DFT results

Sc4Pt5In in P4/mmm was studied in r²SCAN, where its imaginary part of the dielectric constant due to interband transitions at 0.5 eV equals 97, its imaginary part of the dielectric constant due to interband transitions at 0.75 eV equals 25, its imaginary part of the dielectric constant due to interband transitions at 1 eV equals 16, its imaginary part of the dielectric constant due to interband transitions at 1.25 eV equals 10, its imaginary part of the dielectric constant due to interband transitions at 1.5 eV equals 8.4 and its imaginary part of the dielectric constant due to interband transitions at 2 eV equals 9.4.
hexagonal NiZn5 in #189 was studied in r²SCAN, where its imaginary part of the dielectric constant due to interband transitions at 0.5 eV equals 67, its imaginary part of the dielectric constant due to interband transitions at 0.75 eV equals 34, its imaginary part of the dielectric constant due to interband transitions at 1 eV equals 25, its imaginary part of the dielectric constant due to interband transitions at 1.25 eV equals 17, its imaginary part of the dielectric constant due to interband transitions at 1.5 eV equals 12 and its imaginary part of the dielectric constant due to interband transitions at 2 eV equals 14.
Within r²SCAN, rhombohedral Bi2Ni3Se2 in #166 is found to have an imaginary part of the dielectric constant due to interband transitions at 0.5 eV of 16, an imaginary part of the dielectric constant due to interband transitions at 0.75 eV of 27, an imaginary part of the dielectric constant due to interband transitions at 1 eV of 29, an imaginary part of the dielectric constant due to interband transitions at 1.25 eV of 25, an imaginary part of the dielectric constant due to interband transitions at 1.5 eV of 24 and an imaginary part of the dielectric constant due to interband transitions at 2 eV of 26.
tetragonal NbSnZr2 in #123 was studied in r²SCAN, where its imaginary part of the dielectric constant due to interband transitions at 3 eV equals 16 and its imaginary part of the dielectric constant due to interband transitions at 5 eV equals 9.9.
Within r²SCAN, orthorhombic InRhRuSn in #47 is found to have an imaginary part of the dielectric constant due to interband transitions at 0.5 eV of 33, an imaginary part of the dielectric constant due to interband transitions at 0.75 eV of 28, an imaginary part of the dielectric constant due to interband transitions at 1 eV of 25, an imaginary part of the dielectric constant due to interband transitions at 1.25 eV of 21, an imaginary part of the dielectric constant due to interband transitions at 1.5 eV of 20 and an imaginary part of the dielectric constant due to interband transitions at 2 eV of 18.
orthorhombic Ca2InSi2 in #65 was studied in r²SCAN, where its imaginary part of the dielectric constant due to interband transitions at 0.5 eV equals 24, its imaginary part of the dielectric constant due to interband transitions at 0.75 eV equals 11, its imaginary part of the dielectric constant due to interband transitions at 1 eV equals 11, its imaginary part of the dielectric constant due to interband transitions at 1.25 eV equals 17, its imaginary part of the dielectric constant due to interband transitions at 1.5 eV equals 19 and its imaginary part of the dielectric constant due to interband transitions at 2 eV equals 17.
Within r²SCAN, trigonal Ni2P2V in #164 is found to have an imaginary part of the dielectric constant due to interband transitions at 3 eV of 14 and an imaginary part of the dielectric constant due to interband transitions at 5 eV of 8.2.
Within r²SCAN, SrPt3Al5 in Cmcm is found to have an imaginary part of the dielectric constant due to interband transitions at 3 eV of 8.2 and an imaginary part of the dielectric constant due to interband transitions at 5 eV of 5.7.
tetragonal AlSi2Y2 in #127 was studied in r²SCAN, where its imaginary part of the dielectric constant due to interband transitions at 0.5 eV equals 32, its imaginary part of the dielectric constant due to interband transitions at 0.75 eV equals 24, its imaginary part of the dielectric constant due to interband transitions at 1 eV equals 17, its imaginary part of the dielectric constant due to interband transitions at 1.25 eV equals 21, its imaginary part of the dielectric constant due to interband transitions at 1.5 eV equals 22 and its imaginary part of the dielectric constant due to interband transitions at 2 eV equals 21.
trigonal AlGe2LaZn in #156 was studied in r²SCAN, where its imaginary part of the dielectric constant due to interband transitions at 0.5 eV equals 2.9, its imaginary part of the dielectric constant due to interband transitions at 0.75 eV equals 12, its imaginary part of the dielectric constant due to interband transitions at 1 eV equals 21, its imaginary part of the dielectric constant due to interband transitions at 1.25 eV equals 20, its imaginary part of the dielectric constant due to interband transitions at 1.5 eV equals 20 and its imaginary part of the dielectric constant due to interband transitions at 2 eV equals 17.
monoclinic InPt2Si2 in #12 was studied in r²SCAN, where its imaginary part of the dielectric constant due to interband transitions at 3 eV equals 16 and its imaginary part of the dielectric constant due to interband transitions at 5 eV equals 9.4.
Within r²SCAN+rVV10, orthorhombic AlGeTe3 in #36 is found to have an imaginary part of the dielectric constant due to interband transitions at 0.5 eV of 11, an imaginary part of the dielectric constant due to interband transitions at 0.75 eV of 9.8, an imaginary part of the dielectric constant due to interband transitions at 1 eV of 9.3, an imaginary part of the dielectric constant due to interband transitions at 1.25 eV of 9.1, an imaginary part of the dielectric constant due to interband transitions at 1.5 eV of 5.5 and an imaginary part of the dielectric constant due to interband transitions at 2 eV of 4.1.
Within r²SCAN, tetragonal AuIn3K in #107 is found to have an imaginary part of the dielectric constant due to interband transitions at 3 eV of 9.8 and an imaginary part of the dielectric constant due to interband transitions at 5 eV of 3.4.
hexagonal AlBi2La in #191 was studied in r²SCAN+rVV10, where its imaginary part of the dielectric constant due to interband transitions at 0.5 eV equals 76, its imaginary part of the dielectric constant due to interband transitions at 0.75 eV equals 49, its imaginary part of the dielectric constant due to interband transitions at 1 eV equals 32, its imaginary part of the dielectric constant due to interband transitions at 1.25 eV equals 25, its imaginary part of the dielectric constant due to interband transitions at 1.5 eV equals 23 and its imaginary part of the dielectric constant due to interband transitions at 2 eV equals 18.
Within r²SCAN, tetragonal Al5Ni4Zn in #123 is found to have an imaginary part of the dielectric constant due to interband transitions at 0.5 eV of 73, an imaginary part of the dielectric constant due to interband transitions at 0.75 eV of 24, an imaginary part of the dielectric constant due to interband transitions at 1 eV of 17, an imaginary part of the dielectric constant due to interband transitions at 1.25 eV of 31, an imaginary part of the dielectric constant due to interband transitions at 1.5 eV of 31 and an imaginary part of the dielectric constant due to interband transitions at 2 eV of 15.
tetragonal AgMg4 in #139 was studied in r²SCAN, where its imaginary part of the dielectric constant due to interband transitions at 0.5 eV equals 53, its imaginary part of the dielectric constant due to interband transitions at 0.75 eV equals 51, its imaginary part of the dielectric constant due to interband transitions at 1 eV equals 79, its imaginary part of the dielectric constant due to interband transitions at 1.25 eV equals 47, its imaginary part of the dielectric constant due to interband transitions at 1.5 eV equals 35 and its imaginary part of the dielectric constant due to interband transitions at 2 eV equals 14.
orthorhombic BiGe2Te4 in #63 was studied in r²SCAN+rVV10, where its imaginary part of the dielectric constant due to interband transitions at 3 eV equals 15 and its imaginary part of the dielectric constant due to interband transitions at 5 eV equals 4.7.
hexagonal BCaPt2 in #180 was studied in r²SCAN, where its imaginary part of the dielectric constant due to interband transitions at 0.5 eV equals 85, its imaginary part of the dielectric constant due to interband transitions at 0.75 eV equals 28, its imaginary part of the dielectric constant due to interband transitions at 1 eV equals 20, its imaginary part of the dielectric constant due to interband transitions at 1.25 eV equals 20, its imaginary part of the dielectric constant due to interband transitions at 1.5 eV equals 25 and its imaginary part of the dielectric constant due to interband transitions at 2 eV equals 22.
Within r²SCAN, tetragonal AgAu12Pd3 in #123 is found to have an imaginary part of the dielectric constant due to interband transitions at 0.5 eV of 23, an imaginary part of the dielectric constant due to interband transitions at 0.75 eV of 13, an imaginary part of the dielectric constant due to interband transitions at 1 eV of 12, an imaginary part of the dielectric constant due to interband transitions at 1.25 eV of 15, an imaginary part of the dielectric constant due to interband transitions at 1.5 eV of 14 and an imaginary part of the dielectric constant due to interband transitions at 2 eV of 12.
Y4AsS3 in I4/mmm was studied in r²SCAN, where its imaginary part of the dielectric constant due to interband transitions at 3 eV equals 2.3 and its imaginary part of the dielectric constant due to interband transitions at 5 eV equals 5.1.
HfPd4Au3 in P4/mmm was studied in r²SCAN, where its imaginary part of the dielectric constant due to interband transitions at 3 eV equals 12 and its imaginary part of the dielectric constant due to interband transitions at 5 eV equals 6.6.
Within r²SCAN, cubic Fe4WZr in #216 is found to have an imaginary part of the dielectric constant due to interband transitions at 0.5 eV of 32, an imaginary part of the dielectric constant due to interband transitions at 0.75 eV of 59, an imaginary part of the dielectric constant due to interband transitions at 1 eV of 56, an imaginary part of the dielectric constant due to interband transitions at 1.25 eV of 38, an imaginary part of the dielectric constant due to interband transitions at 1.5 eV of 32 and an imaginary part of the dielectric constant due to interband transitions at 2 eV of 30.
tetragonal InRh3Y4 in #123 was studied in r²SCAN, where its imaginary part of the dielectric constant due to interband transitions at 3 eV equals 9.7 and its imaginary part of the dielectric constant due to interband transitions at 5 eV equals 11.
SrZrPd6 in P4/mmm was studied in r²SCAN, where its imaginary part of the dielectric constant due to interband transitions at 3 eV equals 13 and its imaginary part of the dielectric constant due to interband transitions at 5 eV equals 8.8.
Within r²SCAN, trigonal Al2MgPd2Zr in #164 is found to have an imaginary part of the dielectric constant due to interband transitions at 0.5 eV of 75, an imaginary part of the dielectric constant due to interband transitions at 0.75 eV of 29, an imaginary part of the dielectric constant due to interband transitions at 1 eV of 16, an imaginary part of the dielectric constant due to interband transitions at 1.25 eV of 16, an imaginary part of the dielectric constant due to interband transitions at 1.5 eV of 17 and an imaginary part of the dielectric constant due to interband transitions at 2 eV of 14.
rhombohedral Al4GaNi2 in #166 was studied in r²SCAN, where its imaginary part of the dielectric constant due to interband transitions at 3 eV equals 20 and its imaginary part of the dielectric constant due to interband transitions at 5 eV equals 7.1.
Within r²SCAN, orthorhombic Rh3RuSc4 in #47 is found to have an imaginary part of the dielectric constant due to interband transitions at 3 eV of 8.8 and an imaginary part of the dielectric constant due to interband transitions at 5 eV of 15.
Within r²SCAN, cubic Fe4VY in #216 is found to have an imaginary part of the dielectric constant due to interband transitions at 0.5 eV of 32, an imaginary part of the dielectric constant due to interband transitions at 0.75 eV of 38, an imaginary part of the dielectric constant due to interband transitions at 1 eV of 52, an imaginary part of the dielectric constant due to interband transitions at 1.25 eV of 40, an imaginary part of the dielectric constant due to interband transitions at 1.5 eV of 37 and an imaginary part of the dielectric constant due to interband transitions at 2 eV of 26.
Ca2Cu3ZnP4 in P-4m2 was studied in r²SCAN, where its imaginary part of the dielectric constant due to interband transitions at 0.5 eV equals 5.3, its imaginary part of the dielectric constant due to interband transitions at 0.75 eV equals 6.3, its imaginary part of the dielectric constant due to interband transitions at 1 eV equals 6.6, its imaginary part of the dielectric constant due to interband transitions at 1.25 eV equals 5.9, its imaginary part of the dielectric constant due to interband transitions at 1.5 eV equals 5.4 and its imaginary part of the dielectric constant due to interband transitions at 2 eV equals 5.9.
orthorhombic Au6HfSc5 in #71 was studied in r²SCAN, where its imaginary part of the dielectric constant due to interband transitions at 3 eV equals 8.3 and its imaginary part of the dielectric constant due to interband transitions at 5 eV equals 7.8.
monoclinic Ba3Bi3Ge2 in #12 was studied in r²SCAN+rVV10, where its imaginary part of the dielectric constant due to interband transitions at 0.5 eV equals 52, its imaginary part of the dielectric constant due to interband transitions at 0.75 eV equals 24, its imaginary part of the dielectric constant due to interband transitions at 1 eV equals 18, its imaginary part of the dielectric constant due to interband transitions at 1.25 eV equals 17, its imaginary part of the dielectric constant due to interband transitions at 1.5 eV equals 14 and its imaginary part of the dielectric constant due to interband transitions at 2 eV equals 13.
Within r²SCAN, tetragonal MoPd2Zn in #123 is found to have an imaginary part of the dielectric constant due to interband transitions at 3 eV of 20 and an imaginary part of the dielectric constant due to interband transitions at 5 eV of 8.3.